Calculated properties

When Sc4W2Sn3C3 (C2/c) is calculated with r2SCAN meta-GGA, the Sc 3d projected DOS at the Fermi level (states/eV per Sc atom) is 0.23, the W 5d projected DOS at the Fermi level (states/eV per W atom) is 0.55, the Sn 5s projected DOS at the Fermi level (states/eV per Sn atom) is 0.019, the Sn 5p projected DOS at the Fermi level (states/eV per Sn atom) is 0.15 and the C 2p projected DOS at the Fermi level (states/eV per C atom) is 0.062.
When monoclinic Cs2LiAg3F6 (C2) is calculated with r2SCAN meta-GGA (remark: doubtful), the hole eff. mass (directional harmonic avg.) is 3.385 mₑ.
We ran r2SCAN meta-GGA on cubic ordered Ga0.875Al0.125As (F-43m) and found that its Kurtz–Perry effective second-harmonic generation coefficient d_KP is 80.0 pm/V, its largest nonlinear optical coefficient d with fundamental and second harmonic polarised in the same direction is 109 pm/V, its real part of the refractive index is 3.335 and its Miller's ratio is 0.077 pm/V.
When Ba3Pd2Ag (R-3c) is calculated with r2SCAN meta-GGA, the principal component of the electric field gradient at the barium site is 10.4 ×10²¹ V/m², the (V_xx − V_yy)/V_zz at the Ba site is 0.30, the absolute value of eQV_zz/h at the barium nucleus is 59.5 MHz, the highest nuclear quadrupole resonance frequency of barium is 30.2 MHz, the principal component of the electric field gradient at the palladium site is -14.3 ×10²¹ V/m² and the (V_xx − V_yy)/V_zz at the Pd site is 0.00.
We ran r2SCAN+SOC on cubic ordered ZnTe0.25Se0.75 (P-43m) and found that its undoped Seebeck coefficient at 900 K is -506 uV/K.
When tetragonal WS3 (tungsten trisulfide) (P4/nmm) is calculated with r2SCAN+rVV10, the volume is 28.9 A^3/atom.
We ran r2SCAN meta-GGA on orthorhombic Sr2InAlO5 (Cmc21) (at 300 K) and found that its v_median of heat carriers along the axis of smallest κ is 2.7 km/s and its median relaxation time τ of the heat carriers in the most thermally resistive direction is 14 ps.
We ran r2SCAN meta-GGA on orthorhombic Ru2Si (Pnma) and found that its incompressibility is 281 GPa.
When tetragonal Y4ScPd5 (P4/mmm) is calculated with r2SCAN meta-GGA, the ρ × λ (worst axis) is 12.2 ×10⁻¹⁶ Ω m².
We ran optB88-vdW on CrB-type vanadium monoboride and found that its lowest zone-center optical phonon frequency (negative if imaginary) is 263.9 cm-1.
We ran r2SCAN+rVV10 with HSE06 band edges on the monoclinic Nb6C5(11-1)/cubic SrS(100) contact (remark: this method failed a lab check: a barrier's change between two metals on one substrate) and found that its n-type SBH is 0.146 eV and its p-type SBH is 3.27 eV.
We ran HSE06 hybrid DFT on rhombohedral Ta2Nb3Mn (R-3m) and found that its D(E) averaged from about 0.2 eV below to about 0.2 eV above E_F is 0.355 states/eV per atom, its Voigt–Reuss–Hill shear modulus is 86.86 GPa, its VRH-averaged elastic modulus E is 228.4 GPa, its stiffness matrix element C11 is 306.6 GPa, its stiffness matrix element C12 is 135.5 GPa and its stiffness matrix element C13 is 161.1 GPa.
We ran r2SCAN+rVV10 on monoclinic Y5SnSe5 (C2/m) and found that its Im ε_inter at ħω = 0.5 eV is 4.3, its Im ε_inter at ħω = 0.75 eV is 3.1, its Im ε_inter at ħω = 1 eV is 2.7, its Im ε_inter at ħω = 1.25 eV is 2.2, its Im ε_inter at ħω = 1.5 eV is 4.7 and its Im ε_inter at ħω = 2 eV is 5.8.
When the point defect Ni_i in rhombohedral Pb2ZrTiO6 (PZT 50/50) (R3m) is calculated with r2SCAN with HSE06 band edges (remark: further charges may be stable), the ε(4+/3+) − E_v is 0.49 eV, the E_c − ε(4+/3+) is 3.39 eV, the ε(3+/2+) − E_v is 1.13 eV, the E_c − ε(3+/2+) is 2.75 eV, the ε(2+/+) − E_v is 2.15 eV and the E_c − ε(2+/+) is 1.73 eV.
We ran r2SCAN+rVV10 on orthorhombic VS2 (vanadium disulfide) (Fmm2) and found that its average partial charge on vanadium by Bader partitioning is 1.51 e and its average partial charge on sulfur by Bader partitioning is -0.76 e.
When orthorhombic MnPd2Au5 (Pbam) is calculated with r2SCAN meta-GGA, the density of states at the Fermi energy is 0.26 per eV per atom.
When rhombohedral BiFeO3 (bismuth ferrite) (R-3) is calculated with r2SCAN+U, the site-averaged Fe spin moment (incl. induced contributions) is 5 μ_B.
When orthorhombic Ca2AgSi3 (Fmmm) is calculated with r2SCAN+SOC (remark: The undoped crystal's own electrons and holes change the coefficient by 10 μV/K or more up to 10²¹ per cm³ at 300 K, up to 10²¹ at 600 K and up to 10²¹ at 900 K, and the second set's often at heavier doping and lower temperature too. Those values, of which some even have their sign reversed, hang on the overlap, and on giving electrons and holes the same relaxation time. r2SCAN can close a real gap. HSE06 gives these bands no gap), the Seebeck coefficient along c at zero doping and T = 300 K is -13 uV/K, the Seebeck coefficient along c at zero doping and T = 600 K is -24 uV/K and the Seebeck coefficient along c at zero doping and T = 900 K is -33 uV/K.
We ran r2SCAN with HSE06 band edges on the point defect N_O in cuspidine-type Pr4Ga2O9 (site 4e at 0.07 0.75 0.89, in the growth that favours it most) and found that its energy of defect formation with the Fermi level at the gap centre is 2.15 eV.
When paramontroseite VO2 (Pnma) (-1.2% biaxial strain in the (010) plane) is calculated with DFT (PBEsol), the total magnetic moment per atom is 0.33 μ_B/atom.
When P63/mmc Co(0001) on P-6m2 WN(0001) is calculated with r2SCAN+rVV10, the work of separation is 5.77 J m-2, the shortest interfacial contact distance is 2.41 Å and the contact potential difference Φ(Co) − Φ(WN) is -0.201 eV.
When trigonal TlPt2Se3 (P-3m1) (at 600 K) is calculated with r2SCAN meta-GGA, the phonon frequency at which cumulative κ_lat reaches 50% of the total is 27 cm-1 and the phonon frequency at which cumulative κ_lat reaches 90% of the total is 144 cm-1.
We ran r2SCAN meta-GGA on a neutral Nb vacancy in Nb2RuSi2 (C2/m) (30-atom cell, from the pure elements) and found that its defect formation enthalpy ΔH_f is 3.08 eV.
We ran DFT (PBE) on spinel ZnGa2O4 (Fd-3m) (remark: of the electrons alone, at long wavelengths) and found that its real part of the refractive index is 2.07 and its birefringence is 0.000. When ZnGa2O4 (Fd-3m) is measured, the refractive index is 2.074 (spinel, single crystal, at 300 nm, ellipsometry).